At the DFT (r2SCAN) level, the (110) surface of Ga2GeO5 (space group Pnnm) (ending in 2 O over half a plane of Ga2Ge2O2 and O) shows a filled surface states above valence top of 1.47 eV and a tensile surface stress averaged over directions of 1.4 N/m.